Simulation summary

Formula, Symmetry, Case, Theory, Remark, Result, experimental value
Fe4CoNiB4, "C2/m, No. 12", -, PET-OMat-S (machine-learned potential), -, mean atomic volume 8.7 Å³ per atom, -
Cs3Nd2BiSe6, "C2/m, No. 12", -, r2SCAN+rVV10, -, m_h* along b 1.1 m_e; m_h* (6° from a) 1.2 m_e; hole effective mass at 6° from the c* axis 7.2 m_e, -
Pb3SnSeSTe2, Cm, 1 + 1 superlattice, HSE06, -, median of the energy distribution of optical transitions 2.694 eV, -
Cr2FeIr, Pmmm, -, r²SCAN, -, μ_0M_s 0.69 T; spin polarization of the density of states at the Fermi level 9 %, -
CaSiCl6, "Fm-3m, No. 225", -, GGA-PBEsol, -, mean atomic volume 29.5 Å³ per atom, -
Ge3S4Te2, "P3m1, No. 156", -, r2SCAN-L, -, DOS near E_F (about ±0.2 eV) 0.494 states/eV per atom, -
Ba8GaGe2, "C2/m, No. 12", -, r²SCAN, -, logarithmic volume derivative of the magnetic moment 0.35; bulk modulus of elasticity 16.3 GPa, -
barium copper sulfide fluoride (BaCuSF), "P4/nmm, No. 129", -, HSE06, -, calculated minimum direct band gap 2.76 eV; bandgap calculated with spin–orbit coupling (SOC) 2.76 eV, "band gap = 3.2 eV (298 K, bulk sample, undoped), band gap = 3.2 eV (P4/nmm, 298 K, bulk, undoped)"
YHfZr2P4, P2/m, -, r²SCAN, -, real relative permittivity (n² − k²) at 633 nm 1.6; ε_2 at 633 nm 8.0, -
SrCo4In2Ge4, "I-42m, No. 121", -, r²SCAN, -, Pugh's ratio B/G 1.51; longitudinal wave velocity 5.42 km/s; speed of sound (transverse waves) 3.21 km/s; Debye-averaged speed of sound 3.56 km/s; θ_Debye 415 K; amorphous limit of the lattice thermal conductivity 1.0 W/(m·K), -
"Zn0.75Mg0.25Se/AlP, (110) orientation, at the in-plane lattice constant of GaAs0.6875P0.3125", -, -, HSE06 with spin–orbit coupling, -, VBO (Zn0.75Mg0.25Se relative to AlP) -0.214 eV; calculated bandgap of Zn0.75Mg0.25Se 2.54 eV; calculated bandgap of AlP 2.12 eV, -
BaAg4As2, "R-3m, No. 166", -, LDA, -, DOS near E_F (about ±0.2 eV) 0.142 states/eV per atom, -
BiSbAlS4Br, "Cm, No. 8", -1.6% (001) biaxial strain, r2SCAN+D3(BJ), -, min. optical phonon freq. at Γ (imag. as negative) 53.93 1/cm, -
Ni4AlPSe4, "P-42c, No. 112", -, r2SCAN+rVV10, -, volumetric mass density 4.97 g/cm^3; energy above the lowest-energy combination of other phases 285 meV per atom; atomization energy per atom 4.06 eV per atom, -
BaMo(BO3)2, "P-1, No. 2", -, r2SCAN+U, -, magnetization M 0.00 μ_B/atom, -
CsHgAlSe3, "P21/c, No. 14", temperature: 300, Boltzmann equation in r2SCAN, -, "isotropic average of the lattice thermal conductivity tensor at 300 K (Boltzmann transport, r2SCAN meta-GGA) 0.20 W/(m·K); r2SCAN BTE phonon thermal conductivity κ_ph in the direction of poorest heat conduction at 300 K 0.14 W/(m·K); κ_L,max/κ_L,min at 300 K (r2SCAN, BTE) 2.27; mode-averaged phonon linewidth normalized by frequency at 300 K with the r2SCAN meta-GGA 7.6 %; off-diagonal share of κ_lat at 300 K with the r2SCAN meta-GGA 52 %", -
InAl3N4, "Amm2, No. 38", "neutral Al antisite on the In site (Al_In), 32-atom cell, μ_i = μ_i(pure element)", GGA-PBEsol, -, ΔE_f -3.43 eV, -
Zr5ZnSn3, "Cmcm, No. 63", -, r²SCAN, -, volumetric mass density 7.47 g/cm^3; energy above the lowest-energy combination of other phases 150 meV per atom; atomization energy per atom 4.91 eV per atom; density of states at the Fermi level 0.75 per eV per atom, -
(111)-oriented WMnB surface, "Fmmm, No. 69", -, r²SCAN, -, surface energy per unit area 2.62 J m-2, -
(221)-oriented Au4(SO4)Te surface, "P213, No. 198", -, r²SCAN, perhaps lowered by a distortion, surface energy per unit area 0.29 J m-2, -
Ni4Pt5, "P1, No. 1", -, r²SCAN, -, elastic stiffness constant C44 94.2 GPa; elastic stiffness constant C55 73.2 GPa; elastic stiffness constant C66 80.4 GPa; elastic stiffness constant C14 -7.3 GPa; elastic stiffness constant C15 4.7 GPa; elastic stiffness constant C16 25.9 GPa, -
LaPd3Ga2, "P6/mmm, No. 191", -, r²SCAN, -, heat of formation -0.84 eV per atom, -
ScHfNi2Sn2, "P3m1, No. 156", -, r²SCAN, -, average partial charge on scandium by Bader partitioning 1.54 e; average partial charge on hafnium by Bader partitioning 1.54 e; average partial charge on nickel by Bader partitioning -0.91 e; average partial charge on tin by Bader partitioning -0.63 e, -
EuRuGeSi, "P21/m, No. 11", -, r²SCAN, -, Ru–Si nearest-neighbor distance 2.36 angstrom; Ru–Ge nearest-neighbor distance 2.47 angstrom; Eu–Si nearest-neighbor distance 3.04 angstrom, -
"Ge0.875Sn0.125/Si0.125Ge0.78125Sn0.09375, (001) orientation, at the in-plane lattice constant of Ge0.9Sn0.1", -, -, HSE06 with spin–orbit coupling, -, CBO (Si0.125Ge0.78125Sn0.09375 relative to Ge0.875Sn0.125) 0.223 eV; VBO (Ge0.875Sn0.125 relative to Si0.125Ge0.78125Sn0.09375) 0.109 eV; calculated bandgap of Ge0.875Sn0.125 0.280 eV; calculated bandgap of Si0.125Ge0.78125Sn0.09375 0.613 eV, -
VRuSi, I4mm, -, GGA-PBEsol, -, min. optical phonon freq. at Γ (imag. as negative) 239.4 1/cm; basal-plane resistivity due to electron-phonon scattering at 300 K 23.16 μΩ cm; c-axis resistivity due to electron-phonon scattering at 300 K 27.29 μΩ cm; λ 0.458; electron mean free path λ (300 K) 5.866 nm, -
Cs3Sn2I2Cl5, "I4/mmm, No. 139", -, r2SCAN+rVV10 shifted to the HSE06 gap, -, calculated offset of the absorption onset above the band gap 0.00 eV; photon energy at which the direct absorption coefficient reaches 10 μm⁻¹ 2.55 eV; direct-transition absorption coefficient α(589 nm) 5.2 per μm; ideal solar cell efficiency for a 0.5 μm thick absorber with direct absorption only 27.0 %, -
Hf2NbAl, "P4/mmm, No. 123", "neutral Al antisite on the Hf site (Al_Hf), calculated in a cell of 32 atoms", r²SCAN, -, DOS near E_F (about ±0.4 eV) 0.818 states/eV per atom, -
C12H14Br2N2O4Zn, "P-1, No. 2", -, r2SCAN+rVV10, -, energy above hull (E_hull) 327 meV per atom; atomization energy per atom 4.56 eV per atom; volumetric mass density 2.12 g/cm^3, -
Bi3NiMn2O9, "C2/c, No. 15", -, r2SCAN+U, -, transport spin polarization P_t 100 %, -
Cu2Sn3, R-3c, -, r²SCAN, -, real relative permittivity (n² − k²) at 633 nm -33; ε_2 at 633 nm 24, -
diamond cubic elemental silicon, "Fd-3m, No. 227", complex formed by substitutional C and substitutional Te (C_Si–Te_Si), r²SCAN, -, (+1/0) donor level above the valence band 0.28 eV, -